DFT results

At the DFT (LDA) level, Cu₂CaSi₂ (I4/mmm) shows a cell volume of 153.4 Å³ and a number of formula units Z of 2.